{"formula": "C15H17ClO", "sg": "P21, No. 4", "xc": "HSE06", "calculated VBM–CBM gap [eV]": 3.77}
{"formula": "Cs2LiIn3F12", "sg": "R-3m, No. 166", "xc": "HSE06", "calculated VBM–CBM gap [eV]": 6.55}
{"formula": "RbYCuBr5", "sg": "C2/c, No. 15", "xc": "r2SCAN+rVV10", "calculated VBM–CBM gap [eV]": 2.26}
{"formula": "CS2", "sg": "Pa-3, No. 205", "case": "biaxial ε∥ = -0.8%, (001) plane", "xc": "HSE06+D3", "calculated VBM–CBM gap [eV]": 4.39}
{"formula": "B3As2Bi", "sg": "P3m1, No. 156", "xc": "HSE06", "calculated VBM–CBM gap [eV]": 0.80}
{"formula": "KAg2AsO4", "sg": "I-42m, No. 121", "xc": "r2SCAN+rVV10", "calculated VBM–CBM gap [eV]": 0.53}
{"formula": "Cs3NaMn2I9", "sg": "P-3m1, No. 164", "xc": "r2SCAN+U+rVV10", "calculated VBM–CBM gap [eV]": 0.00}
{"formula": "MgCaO2", "sg": "R-3m", "case": "-2.4% biaxial strain in the (0001) plane, other dimensions held", "xc": "PBEsol", "calculated VBM–CBM gap [eV]": 4.30}
{"formula": "CoAu3", "sg": "P4/mmm, No. 123", "xc": "HSE12s", "remark": "not the ground state", "calculated VBM–CBM gap [eV]": 0.00}
{"formula": "W3SiN5", "sg": "P-3, No. 147", "xc": "r2SCAN+rVV10", "calculated VBM–CBM gap [eV]": 0.00}
{"formula": "Ba2SrF6", "sg": "Immm, No. 71", "xc": "HSE06", "calculated VBM–CBM gap [eV]": 8.74}
{"formula": "CsKRhF6", "sg": "P312, No. 149", "xc": "r2SCAN", "calculated VBM–CBM gap [eV]": 0.51}